According to PET-OMat-S (machine-learned potential), 19H-carborundum has a unit cell volume of 398.6 Å³ and a number of atoms in the cell of 38.

According to rSCAN, NiIr (P4/mmm, tetragonal) has a cell volume (Z = 1) of 24.80 Å³.

According to PET-OMat-S (machine-learned potential), anatase-type zirconium(IV) oxide has a unit cell volume of 175.1 Å³ and a number of formula units Z of 4.

At the PBE+D3(BJ) level, WMoS4 (P-6m2) shows a volume of the unit cell of 104.0 Å³ and a number of atoms in the cell of 6.

At the rigid-ion Morse (force field) level, BaCu2O2 (I41/amd) (remark: doubtful: it relaxed to a cell whose proportions differ from the given one's by over 8%) shows a volume of the unit cell (20 atoms) of 321.0 Å³ and a volume per atom of 16.05 Å³.

At the r²SCAN level, CeOs2B2 (Fddd, orthorhombic) shows a unit cell volume of 596.8 Å³ and a number of formula units Z of 8.

According to PET-OMAD-S (machine-learned potential), Zr2Ti2C3 (C2/m, monoclinic) has a volume of the unit cell (14 atoms) of 183.8 Å³ and a volume per atom of 13.13 Å³.

According to HISS, Zr3Ti3Ge2As (P-62m) has a volume of the conventional unit cell of 158.6 Å³ and a number of atoms in the cell of 9.

According to PBEsol, Hf2Sc4CuAu (Pmmm, orthorhombic) has a cell volume of 159.7 Å³ and a number of atoms in the cell of 8.

According to r²SCAN, Mg2LuAu2Ga2 (R-3m, rhombohedral) has a conventional cell volume (hexagonal axes) of 404.4 Å³, a number of formula units Z of 3 and a volume per atom of 19.26 Å³.

At the rVV10 level, δ-Sb2Te shows a unit cell volume of 303.1 Å³ and a number of formula units Z of 3.

According to rSCAN, ordered Hf0.5Zr0.5N (P63/mmc, hexagonal) has a volume of the conventional unit cell (8 atoms) of 94.31 Å³.

At the HSE06 level, Ga4In2N2Sb3As (P1) shows a volume of the unit cell of 270.1 Å³, a number of atoms in the cell of 12 and a volume per atom of 22.51 Å³.

According to rVV10, VW3S4Te4 (P3m1, trigonal) has a unit cell volume (Z = 1) of 266.7 Å³ and a volume per atom of 22.23 Å³.

At the r2SCAN+rVV10 level, RbCrP2Se6S (C2, monoclinic) shows a unit-cell volume of 591.4 Å³, a number of formula units Z of 2 and a volume per atom of 26.88 Å³.

According to r²SCAN, Mg2Ag7Sn2 (C2/m, monoclinic) has a conventional cell volume of 430.3 Å³ and a number of formula units Z of 2.